First-principles data

Calculations on SrLi6F8 (strontium lithium fluoride) (R-3) with DFT (r2SCAN) yield a cell volume V (hexagonal axes) of 473.2 Å³ and a number of formula units Z of 3.

With DFT (LDA), we obtain for the Cd-Au compound CdAu3 (Pm-3m) a volume of the conventional unit cell (4 atoms) of 68.52 Å³.

With PET-MAD-S 1.6 (machine-learned potential), we obtain for ZnSiPAs (R3m) a volume of the conventional unit cell (hexagonal axes) of 244.8 Å³ and a number of formula units Z of 3.

With hybrid DFT (HSE06), we obtain for BaCa2PSb (P4mm) a cell volume V of 191.6 Å³ and a number of formula units Z of 1.

Calculations on IrF4 (iridium tetrafluoride) (Fdd2) with DFT-PBEsol yield a volume of the unit cell (40 atoms) of 521.6 Å³.

Calculations on the Mo-Au-Zn compound MoAuZn (P4mm) with HISS+SOC yield a conventional cell volume of 92.22 Å³ and a number of atoms in the cell of 6.

Calculations on the Fe-Pb compound Fe7Pb (I4/mmm) with DFT (LDA) yield a cell volume of 190.3 Å³, a number of atoms in the cell of 16 and a volume per atom of 11.89 Å³.

With r2SCAN+rVV10, we obtain for ScICl (C2/m) a unit cell volume of 335.4 Å³, a number of formula units Z of 4 and a volume per atom of 27.95 Å³.

With EAM (force field), we obtain for 4H-copper a unit cell volume (4 atoms) of 47.60 Å³ and a volume per atom of 11.90 Å³.

Calculations on K4V5O12 (potassium vanadium oxide) (P-3m1) with PBE+U yield a volume of the unit cell of 262.5 Å³, a number of formula units Z of 1 and a volume per atom of 12.50 Å³.

Calculations on zinc-blende SiGe (F-43m) with DFT-PBE yield a unit cell volume of 175.3 Å³ and a number of formula units Z of 4.

With DFT (r2SCAN), we obtain for Ba4Ir3O10 (Cmce) a volume of the conventional unit cell of 1016 Å³ and a number of formula units Z of 4.